Computed values

orthorhombic Ga4SnO7 (space group Pmn2_1, #31)
functional: r²SCAN
refractive index for polarisation parallel to the a-axis: 1.903
nb: 1.890
nc: 1.852